r²SCAN run on Ti5Ta5P6 [Amm2] finished: absorption of a small sphere in water (400 to 700 nm) = 12 μm²/μm³, absorption of a small sphere in water (700 to 1350 nm) = 4.0 μm²/μm³
r²SCAN run on Nb2V3B6 [Cmmm] finished: absorption of a small sphere in water (400 to 700 nm) = 13 μm²/μm³, absorption of a small sphere in water (700 to 1350 nm) = 4.7 μm²/μm³
r²SCAN run on Sc4SnC2S [P-6m2] finished: absorption of a small sphere in water (400 to 700 nm) = 17 μm²/μm³, absorption of a small sphere in water (700 to 1350 nm) = 5.5 μm²/μm³
r2SCAN+rVV10 run on LaRhBi2 [C2/c] finished: absorption of a small sphere in water (400 to 700 nm) = 14 μm²/μm³, absorption of a small sphere in water (700 to 1350 nm) = 5.5 μm²/μm³
r²SCAN run on CaCuGa5 [P4/mmm] finished: absorption of a small sphere in water (400 to 700 nm) = 9.6 μm²/μm³, absorption of a small sphere in water (700 to 1350 nm) = 2.9 μm²/μm³
r²SCAN run on YNpAs2 [P4/mmm] finished: absorption of a small sphere in water (400 to 700 nm) = 12 μm²/μm³, absorption of a small sphere in water (700 to 1350 nm) = 7.1 μm²/μm³
r²SCAN run on Sr2Ir3AgGe4 [P-4m2] finished: absorption of a small sphere in water (400 to 700 nm) = 29 μm²/μm³, absorption of a small sphere in water (700 to 1350 nm) = 4.6 μm²/μm³
r²SCAN run on LaMgIn2Al [I-4m2] finished: absorption of a small sphere in water (400 to 700 nm) = 13 μm²/μm³, absorption of a small sphere in water (700 to 1350 nm) = 5.1 μm²/μm³